DFT results

Compound & Symmetry & Case & Method & Remark & CBM effective mass [m0] \\
\hline
RbPu$_{2}$SbS$_{8}$ & Cm, #8 & - & r²SCAN+rVV10 & - & 10.00 \\
Bi$_{2}$SeO$_{6}$ & Ccce, #68 & - & DFT (PBEsol) & - & 0.47 \\
C$_{34}$H$_{44}$ & P$\bar{1}$, #2 & at p = 0.5 GPa & r²SCAN+D3(BJ) & doubtful: the cell isn't fully relaxed & 4.03 \\
BGGSe & C2/c, #15 & - & r²SCAN+rVV10 & - & 0.84 \\
SrMgSn(PO$_{4}$)$_{2}$ & P$\bar{1}$, #2 & - & r2SCAN meta-GGA & - & 2.30 \\
zinc metasilicate & R32, #155 & -1% (0001) biaxial strain & r2SCAN meta-GGA & - & 0.34 \\
C$_{6}$H$_{11}$O$_{5}$N & P1, #1 & - & r²SCAN+rVV10 & - & 5.80 \\
Mg3Hf2ZrO9 & Cmmm & - & DFT (PBEsol) & - & 0.30 \\
Ge$_{19}$P$_{4}$Br$_{4}$ clathrate & - & - & r2SCAN meta-GGA & - & 0.33 \\
C$_{15}$H$_{10}$BF$_{2}$NO & P$\bar{1}$, #2 & - & r²SCAN+rVV10 & - & 4.80 \\
MgCd$_{5}$HfO$_{8}$ (magnesium cadmium hafnium oxide) & Immm, #71 & - & HLE16 & - & 0.29 \\
Sr$_{3}$InAlO$_{6}$ (strontium indium aluminum oxide) & R$\bar{3}$c, #167 & - & r2SCAN meta-GGA & - & 0.41 \\